Formula  Symmetry  Functional  Result
monoclinic FFeO$_{3}$Se  #14  r2SCAN+U  minimum Se–O interatomic distance 1.70 Å; minimum Fe–O interatomic distance 1.95 Å; minimum Fe–F interatomic distance 1.96 Å
Sr3Rh2Zn3  Pnma  DFT-r2SCAN  minimum Rh–Zn interatomic distance 2.55 Å; minimum Sr–Zn interatomic distance 3.01 Å; minimum Sr–Rh interatomic distance 3.10 Å